r2SCAN run on Nb5Fe in P4/mmm finished: density = 8.50 g/cm³
r²SCAN+rVV10 run on melt-quenched amorphous Hf₀.₆₈Si₀.₃₂OxNy (N/(N+O) = 0.22) (remark: a learned potential made the glass) finished: density = 7.51 g/cm³
r²SCAN+rVV10 run on Rb2AsCl5 in P21/c finished: density = 3.02 g/cm³, energy above the convex hull of competing phases = 26 meV per atom, energy of cohesion = 3.03 eV atom⁻¹
r2SCAN run on U₄Co₇B₆ (uranium cobalt boride) in Im3̄m finished: density = 11.04 g/cm³, energy of cohesion = 5.58 eV atom⁻¹, N(E_F) = 0.526 per eV per atom
r2SCAN run on LaIn₃N₄ (lanthanum indium nitride) in Cm finished: density = 6.54 g/cm³, energy above the convex hull of competing phases = 82 meV per atom, energy of cohesion = 4.16 eV atom⁻¹
r2SCAN run on YAgAs₂ (yttrium silver arsenide) in P4/nmm finished: density = 7.02 g/cm³
r2SCAN run on Zr2Al4C5 in R-3m finished: density = 4.40 g/cm³, energy of cohesion = 6.31 eV atom⁻¹, N(E_F) = 0.173 per eV per atom
r2SCAN run on GaAl2Ge2As3 in R3m finished: density = 4.47 g/cm³, energy above the convex hull of competing phases = 26 meV per atom, energy of cohesion = 3.70 eV atom⁻¹